Computed values

| Compound | Symmetry | Case | Method | Median free path (heat carriers) [nm] | Median speed (heat carriers) [km/s] | Median lifetime (heat carriers) [ps] |
|---|---|---|---|---|---|---|
| chalcopyrite Ga2AsP | I-42d | at 300 K | r²SCAN | 440 | 2.9 | 120 |
| calcium nitride CaN | C2/m, no. 12 | T/K = 300 | r²SCAN | 18 | 3.6 | 5.1 |
| barium nickel fluoride BaNiF₅ | P2₁2₁2₁, no. 19 | T/K = 600 | r2SCAN+U | 6.4 | 2.1 | 2.8 |
| barium strontium iron oxide BaSr₂Fe₂O₆ | I4/mmm, no. 139 | T/K = 300 | r2SCAN+U | 21 | 3.0 | 6.5 |
| Hg₂As₃Br | C2/c, no. 15 | T/K = 600 | r2SCAN+rVV10 | 5.7 | 1.3 | 4.2 |
| cadmium beryllium oxide Cd₃BeO₄ | Pmn2₁, no. 31 | T/K = 300 | r²SCAN | 32 | 1.9 | 15 |
| barium lanthanum cobalt sulfide BaLa₂CoS₅ | I4/mcm, no. 140 | T/K = 300 | r²SCAN | 18 | 2.4 | 7.1 |
| spinel CoCr2O4 | Fd-3m | at 300 K | r2SCAN+U | 200 | 4.0 | 42 |
| rubidium copper tantalum sulfide Rb₂CuTaS₄ | Fddd, no. 70 | T/K = 300 | r2SCAN+rVV10 | 10 | 1.6 | 6.3 |
| Sr3TiGe2O9 | P-3m1 | at 300 K | r²SCAN | 12 | 3.8 | 4.2 |
| barium copper oxide Ba₂Cu₂O₅ | Pna2₁, no. 33 | T/K = 600 | r²SCAN | 17 | 1.7 | 8.0 |
| CoGa(BO3)2 | R-3 | at 600 K | r2SCAN+U | 34 | 4.9 | 6.0 |
| CaTaAsO₆ | P-31c, no. 163 | T/K = 600 | r²SCAN | 12 | 2.9 | 4.3 |
| Ba-Ca-Bi compound BaCa₂Bi₂ | P-3m1, no. 164 | T/K = 600 | r2SCAN+rVV10 | 17 | 1.6 | 10 |
| CaSnO2S | P4mm | at 600 K | r²SCAN | 19 | 3.1 | 5.6 |
| strontium manganese sulfide SrMn₂S₄ | Fdd2, no. 43 | T/K = 300 | r²SCAN | 35 | 2.2 | 14 |